Ni5V in Cmmm by DFT-r2SCAN -> longest distance from Ni to its first shell of neighbours 2.516 Å